{"formula": "tetragonal W₃Si₄ (tungsten silicide)", "sg": "I4/mmm", "xc": "GGA-PBEsol", "volume of the conventional unit cell (Z = 2) [Å³]": 191.4}
{"formula": "cubic Ba₂ZrSnO₆ (barium zirconium tin oxide)", "sg": "Fm-3m", "xc": "r²SCAN+D3(BJ)-ATM", "volume of the unit cell (40 atoms) [Å³]": 574.7, "volume per atom [Å³]": 14.37}
{"formula": "hexagonal ZnSnS₂ (zinc tin sulfide)", "sg": "P6₃mc", "xc": "r²SCANh", "unit-cell volume [Å³]": 185.8, "number of atoms in the cell": 8}
{"formula": "orthorhombic LaTiAg₆ intermetallic", "sg": "Pmm2", "xc": "r²SCAN", "unit cell volume (Z = 8) [Å³]": 1271}
{"formula": "Ca2CdSb", "sg": "Amm2", "xc": "PET-OMAD-S (machine-learned potential)", "cell volume (8 atoms) [Å³]": 230.4}
{"formula": "rhombohedral LiCuO₂ (lithium copper oxide)", "sg": "R-3m", "xc": "r²SCAN", "unit cell volume (hexagonal axes, 12 atoms) [Å³]": 102.6}
{"formula": "tetragonal CoAgZn₂ intermetallic", "sg": "P4/mmm", "xc": "r²SCAN", "unit-cell volume (Z = 1) [Å³]": 54.92, "volume per atom [Å³]": 13.73}
{"formula": "monoclinic SrCu₃P₂ (strontium copper phosphide)", "sg": "C2/m", "xc": "r²SCAN", "unit cell volume (24 atoms) [Å³]": 385.7, "volume per atom [Å³]": 16.07}
{"formula": "hexagonal Y₆Ga₂Al intermetallic", "sg": "P-62m", "xc": "r²SCAN", "unit cell volume (Z = 1) [Å³]": 244.3}
{"formula": "hexagonal Be", "sg": "P6₃/mmc", "xc": "BLYP", "cell volume V [Å³]": 15.84, "number of atoms in the cell": 2}
{"formula": "half-Heusler TaCoSn", "xc": "PET-OMat-S (machine-learned potential)", "conventional cell volume [Å³]": 212.0, "number of atoms in the cell": 12}
{"formula": "hexagonal Ag₂CoSn intermetallic", "sg": "P6₃/mmc", "xc": "GGA-PBEsol", "unit cell volume [Å³]": 134.3, "number of atoms in the cell": 8, "volume per atom [Å³]": 16.79}